First-principles data

Calculations on beta-BeO with r2SCAN yield a r2SCAN phonon thermal conductivity in the a direction at room temperature from Boltzmann transport theory of 159.85 W/m·K, a BTE-calculated b-direction phonon thermal conductivity κph at room temperature in r2SCAN of 159.85 W/m·K, a phonon thermal conductivity along the c axis at room temperature from r2SCAN Boltzmann transport calculations of 300.39 W/m·K, a phonon mean free path at 50% cumulative lattice thermal conductivity at room temperature (BTE, r2SCAN) of 106.2 nm, a κL (avg., isotopically pure, 300 K, r2SCAN-BTE) of 208.38 W/m·K and a four-phonon contribution to the total scattering rate of heat-carrying phonons at room temperature (BTE, r2SCAN) of 4.2 %. In the lab, BeO (P63mc) shows a thermal conductivity of 210 W/(m K) (300 K). In the lab, BeO (bromellite, P63mc) shows a thermal conductivity of 370 W/(m K) (in the basal plane).
Calculations on Au4GeO4 (P42/n) with r2SCAN yield a r2SCAN phonon thermal conductivity in the a direction at room temperature from Boltzmann transport theory of 2.46 W/m·K, a BTE-calculated b-direction phonon thermal conductivity κph at room temperature in r2SCAN of 2.46 W/m·K, a phonon thermal conductivity along the c axis at room temperature from r2SCAN Boltzmann transport calculations of 1.81 W/m·K, a phonon mean free path at 50% cumulative lattice thermal conductivity at room temperature (BTE, r2SCAN) of 24.1 nm, a κL (avg., isotopically pure, 300 K, r2SCAN-BTE) of 2.27 W/m·K and a four-phonon contribution to the total scattering rate of heat-carrying phonons at room temperature (BTE, r2SCAN) of 14.2 %.
Calculations on Er2InH2 (I4/mmm) with r2SCAN (remark: without scattering by electrons; metallic, and in good metals electrons carry most of the heat; the lattice part leaves out scattering by electrons, so may be too high) yield a r2SCAN phonon thermal conductivity in the a direction at room temperature from Boltzmann transport theory of 9.77 W/m·K, a BTE-calculated b-direction phonon thermal conductivity κph at room temperature in r2SCAN of 9.77 W/m·K, a phonon thermal conductivity along the c axis at room temperature from r2SCAN Boltzmann transport calculations of 10.06 W/m·K, a κL (avg., isotopically pure, 300 K, r2SCAN-BTE) of 9.97 W/m·K and a r2SCAN Boltzmann-transport lattice thermal conductivity κl along the best-conducting direction at room temperature of 10.06 W/m·K.
With r2SCAN, we obtain for PtSnO4 (Pmn21) a r2SCAN phonon thermal conductivity in the a direction at room temperature from Boltzmann transport theory of 51.68 W/m·K, a BTE-calculated b-direction phonon thermal conductivity κph at room temperature in r2SCAN of 24.43 W/m·K, a phonon thermal conductivity along the c axis at room temperature from r2SCAN Boltzmann transport calculations of 27.11 W/m·K, a phonon mean free path at 50% cumulative lattice thermal conductivity at room temperature (BTE, r2SCAN) of 82.5 nm, a κL (avg., isotopically pure, 300 K, r2SCAN-BTE) of 35.34 W/m·K and a four-phonon contribution to the total scattering rate of heat-carrying phonons at room temperature (BTE, r2SCAN) of 4.0 %.
Calculations on CdIn2S4 (Fd-3m) with r2SCAN+rVV10 yield a r2SCAN phonon thermal conductivity in the a direction at room temperature from Boltzmann transport theory of 6.16 W/m·K, a BTE-calculated b-direction phonon thermal conductivity κph at room temperature in r2SCAN of 6.16 W/m·K, a phonon thermal conductivity along the c axis at room temperature from r2SCAN Boltzmann transport calculations of 6.16 W/m·K, a phonon mean free path at 50% cumulative lattice thermal conductivity at room temperature (BTE, r2SCAN) of 159.6 nm, a κL (avg., isotopically pure, 300 K, r2SCAN-BTE) of 6.18 W/m·K and a four-phonon contribution to the total scattering rate of heat-carrying phonons at room temperature (BTE, r2SCAN) of 9.3 %.